TbNi2As2 (Pnma) by r2SCAN -> unit cell volume (20 atoms) 335.8 Å³
Au2N2C2SO (Pm) by r2SCAN+D3(BJ) -> unit cell volume (Z = 1) 139.5 Å³
Al₄Ca₂Cu₃Pt (P-4m2, tetragonal) by r2SCAN -> unit-cell volume 179.7 Å³, number of formula units Z 1
NdCoSi (P4/nmm) by r2SCAN+rVV10 -> cell volume (Z = 2) 112.5 Å³
ordered Hf₀.₂₅Zr₀.₂₅Ti₀.₅Si (Pm, monoclinic) by PBEsol -> cell volume 126.1 Å³, number of atoms in the cell 8, volume per atom 15.76 Å³
MgSi₅ (P-6m2, hexagonal) by mBEEF -> unit-cell volume (Z = 1) 88.52 Å³
BaCu₂S₂ (I4₁/amd, tetragonal) by r2SCAN -> cell volume V (Z = 4) 500.0 Å³
CuAu-ordered GaAs₀.₅P₀.₅ by PET-OMAD-S (machine-learned potential) -> cell volume V (4 atoms) 85.48 Å³, volume per atom 21.37 Å³
Nb₄O₅ (P4₂/nmc, tetragonal) by r2SCAN -> cell volume (Z = 2) 213.4 Å³, volume per atom 11.86 Å³
HfSe₂Te₂Zr (Pm, monoclinic) by PBE+D3(BJ) -> cell volume V 158.9 Å³, number of formula units Z 1, volume per atom 26.49 Å³
SrLa (P4/nmm) by revTPSS -> cell volume 174.4 Å³, number of formula units Z 2
Ru (Fm-3m, cubic) by MS-PBEl -> conventional cell volume 54.03 Å³, number of atoms in the cell 4
Zr2CN (P63/mmc) by PBEsol -> unit cell volume 196.3 Å³, number of formula units Z 4
L12 AuPd₃ (Pm-3m, cubic) by PW91 -> unit cell volume 64.04 Å³, number of formula units Z 1
ordered ZnSe₀.₁₂₅Te₀.₈₇₅ (P-42m, tetragonal) by PBEsol -> unit cell volume (16 atoms) 434.6 Å³, volume per atom 27.17 Å³
Sb₂Se₃ (P2₁/m, monoclinic) by LAK -> unit cell volume (Z = 2) 320.8 Å³
Cd (R-3m, rhombohedral) by SevenNet-l3i5 (machine-learned potential) -> unit cell volume (hexagonal axes) 68.17 Å³, number of atoms in the cell 3, volume per atom 22.72 Å³
CdCl₂ (P-4m2, tetragonal) by LDA (remark: doubtful: it relaxed to a cell whose proportions differ from the given one's by over 8%) -> cell volume V 73.08 Å³, number of formula units Z 1, volume per atom 24.36 Å³
B2 RuAl (Pm-3m) by PBE -> volume of the unit cell (2 atoms) 27.07 Å³, volume per atom 13.54 Å³
P₂Pd₇Te₂Zn (I4/mmm, tetragonal) by r2SCAN -> cell volume (24 atoms) 433.4 Å³
GaKS₂ (I-42d, tetragonal) by PET-OMAD-S (machine-learned potential) -> unit cell volume 396.4 Å³, number of formula units Z 4
AgAuInPd (I-4m2, tetragonal) by SevenNet-0 (machine-learned potential) -> volume of the conventional unit cell 144.0 Å³, number of atoms in the cell 8, volume per atom 17.99 Å³
CoIr₇ (Fm-3m, cubic) by PBEsol -> unit cell volume 438.3 Å³, number of atoms in the cell 32
Cr3Si-type Nb₃Pt by r2SCAN -> unit cell volume 138.0 Å³, number of atoms in the cell 8